With r2SCAN, we obtain for magnesium iridium silicide (Mg2IrSi) (space group P6_3/mmc) an energy above hull (E_hull) of 0.0 meV per atom, a cohesive energy of 4.45 eV atom⁻¹, a density of states at the Fermi energy of 0.18 per eV per atom, a Sommerfeld constant without mass enhancement of 1.68 mJ/(mol K²), a ρ_calc of 6.72 g/cm3 and a DFT+SOC formation energy of -0.631 eV atom⁻¹. Calculations on intermetallic La3Zn11 (space group Immm) with r2SCAN yield an energy above hull (E_hull) of 24 meV per atom, a cohesive energy of 2.35 eV atom⁻¹, a density of states at the Fermi energy of 0.49 per eV per atom, a Sommerfeld constant without mass enhancement of 16.1 mJ/(mol K²) and a ρ_calc of 6.99 g/cm3. With r2SCAN+U, we obtain for strontium chromium vanadium oxide (SrCrVO5) (space group C2/c) a constant-volume heat capacity at 50 K of 21.6 J/(mol K), a constant-volume heat capacity at 100 K of 62.4 J/(mol K), a constant-volume heat capacity at 200 K of 119.2 J/(mol K), a constant-volume heat capacity at 298 K of 148.8 J/(mol K), a constant-volume heat capacity at 600 K of 182.4 J/(mol K) and a constant-volume heat capacity at 1000 K of 192.8 J/(mol K). With r2SCAN+rVV10, we obtain for strontium zinc phosphide (Sr2ZnP2) (space group Cmc2_1) a constant-volume heat capacity at 50 K of 37.5 J/(mol K), a constant-volume heat capacity at 100 K of 78.5 J/(mol K), a constant-volume heat capacity at 200 K of 109.0 J/(mol K), a constant-volume heat capacity at 298 K of 117.0 J/(mol K), a constant-volume heat capacity at 600 K of 122.5 J/(mol K) and a constant-volume heat capacity at 1000 K of 124.0 J/(mol K). Calculations on the (110) surface of MgIrCoAl (space group F-43m) (12.6 Å film) with PBEsol+DMFT yield a Sommerfeld constant of 22.068 mJ/(mol K²). With r2SCAN, we obtain for co-substituted Ni3Ga7 (Pt on 2/6 Ni sites, Bi on 7/14 Ga sites) (remark: it fails the test of stability) a volumetric change from elements to compound of -8.11 %, a formation enthalpy of -0.107 eV/atom and a formation energy relative to competing phases of 0.22 eV/atom. With r2SCAN, we obtain for ZrTa2Pd9 (space group I4/mmm) an energy above hull (E_hull) of 14 meV per atom, a cohesive energy of 5.46 eV atom⁻¹, a density of states at the Fermi energy of 0.31 per eV per atom, a Sommerfeld constant without mass enhancement of 8.9 mJ/(mol K²), a ρ_calc of 12.6 g/cm3 and a DFT+SOC formation energy of -0.589 eV atom⁻¹. With r2SCAN, we obtain for Sr2NiSbN (space group P4/mmm) an energy above hull (E_hull) of 65 meV per atom, a cohesive energy of 3.91 eV atom⁻¹, a density of states at the Fermi energy of 0.32 per eV per atom, a Sommerfeld constant without mass enhancement of 3.80 mJ/(mol K²), a ρ_calc of 5.36 g/cm3 and a DFT+SOC formation energy of -0.793 eV atom⁻¹.